{"formula": "B4N3As", "sg": "#8", "xc": "GFN1-xTB (tight binding)", "conventional cell volume (16 atoms) [Å³]": 123.9}
{"formula": "La3Hg3Sb4", "sg": "#220", "xc": "r2SCAN", "volume of the unit cell (40 atoms) [Å³]": 1160}
{"formula": "Ti2MoB6", "sg": "P6/mmm", "xc": "r2SCAN", "unit cell volume (9 atoms) [Å³]": 76.86}
{"formula": "Li2CaThCl8", "sg": "#2", "xc": "r2SCAN+rVV10", "unit cell volume (Z = 1) [Å³]": 323.2}
{"formula": "Cs2LiSbI4Br2", "sg": "Pm", "xc": "PET-OMat-S (machine-learned potential)", "unit cell volume (10 atoms) [Å³]": 453.7}
{"formula": "Ta4ZrTi3Si4", "sg": "#12", "xc": "r2SCAN", "volume of the unit cell (24 atoms) [Å³]": 385.2}
{"formula": "Y2ScN3", "sg": "#15", "xc": "HSE06", "conventional cell volume (48 atoms) [Å³]": 646.6}
{"formula": "MgHg4Te5", "sg": "#119", "xc": "r2SCAN", "unit-cell volume [Å³]": 703.2, "number of formula units Z": 2, "volume per atom [Å³]": 35.16}